Calculated properties

crystal	symmetry	functional	cell volume (20 atoms) [Å³]	volume per atom [Å³]
TaTi3Ba4O12	P4/mmm	DFT-r2SCAN	261.0	13.05